Simulation summary

r²SCAN gives Ni3SiS4 (C2) a magnetic moment of 0.00 μB/formula unit.
PW91 predicts that Sr2ZrMnO6 (P4/mmm) (remark: not the ground state) has a total magnetic moment of 3.0 μB per formula unit.